Simulation summary

optB88-vdW predicts that trigonal BrCl2K3 (No. 164) has a cell volume (6 atoms) of 168.3 Å³. r2SCAN meta-GGA gives Fe3Pt (Pm-3n) a unit-cell volume (8 atoms) of 105.4 Å³. DFT (PBEsol) gives rhombohedral BiO6ScSr2 (No. 148) a volume of the unit cell (hexagonal axes) of 411.1 Å³ and a number of atoms in the cell of 30. DFT (PBEsol) predicts that monoclinic Cd3Pb2SeTe4 (No. 8) has a volume of the unit cell of 708.2 Å³ and a number of atoms in the cell of 20. SCAN predicts that trigonal Bi3SSb2 (No. 164) has a cell volume (6 atoms) of 176.8 Å³ and a volume per atom of 29.47 Å³. LAK gives cubic ordered Sc0.25Al0.75N (No. 215) a cell volume of 92.33 Å³ and a number of atoms in the cell of 8. r2SCAN+U gives monoclinic F4NiPd (No. 13) a cell volume V of 148.0 Å³ and a number of atoms in the cell of 12. DFT (PBE) predicts that Ni5PtBe4 (P4/nmm) has a conventional cell volume of 196.6 Å³, a number of atoms in the cell of 20 and a volume per atom of 9.830 Å³. r2SCAN+rVV10 predicts that tetragonal CoGeY (No. 129) has a cell volume V (Z = 2) of 106.7 Å³ and a volume per atom of 17.78 Å³. HSE06 hybrid DFT gives Pt3O8 (R-3) a unit cell volume (hexagonal axes) of 344.0 Å³, a number of formula units Z of 3 and a volume per atom of 10.42 Å³. r2SCAN+D4 gives trigonal AlC3Ho3 (No. 156) a conventional cell volume of 126.9 Å³ and a number of formula units Z of 1. LDA+U predicts that cuprite Cu2O has a unit cell volume of 71.42 Å³, a number of atoms in the cell of 6 and a volume per atom of 11.90 Å³. PET-MAD-S 1.6+D3(BJ) (machine-learned potential) predicts that rhombohedral AsIn7P3Sb3 (No. 160) has a unit-cell volume (hexagonal axes) of 1233 Å³ and a number of atoms in the cell of 42. PET-MAD-S 1.6+D3(BJ) (machine-learned potential) predicts that rhombohedral Al3As3BiGa (No. 160) has a unit cell volume (hexagonal axes, 24 atoms) of 591.1 Å³ and a volume per atom of 24.63 Å³. DFT (PBEsol) gives orthorhombic Cu4TaV3 (No. 25) a cell volume of 103.5 Å³ and a number of formula units Z of 1. r2SCAN+D4 gives IrTeCl (Pnma) a cell volume V of 275.9 Å³, a number of formula units Z of 4 and a volume per atom of 22.99 Å³. r2SCAN+rVV10 gives YGaI (P-3m1) a conventional cell volume of 171.6 Å³, a number of formula units Z of 2 and a volume per atom of 28.60 Å³. r2SCAN meta-GGA gives SrLi2Si2 (I4/mmm) a volume of the conventional unit cell of 213.7 Å³ and a number of formula units Z of 2. rev-vdW-DF2 gives tetragonal GaNbY (No. 129) a unit-cell volume (Z = 2) of 129.0 Å³. PET-OMat-S (machine-learned potential) predicts that orthorhombic CoMoNi2Si5 (No. 44) has a unit cell volume (18 atoms) of 245.4 Å³ and a volume per atom of 13.63 Å³. r2SCAN+rVV10 gives tetragonal Cs2F4OTi (No. 99) a unit cell volume (Z = 1) of 168.6 Å³. r2SCAN meta-GGA predicts that In6O (R-3m) has a volume of the conventional unit cell (hexagonal axes, 42 atoms) of 1285 Å³. r2SCAN meta-GGA predicts that Li3Mn3Ge2 (P-4m2) has a unit-cell volume of 114.6 Å³ and a number of formula units Z of 1. r2SCAN meta-GGA predicts that B2 RuV has a unit-cell volume (2 atoms) of 26.90 Å³.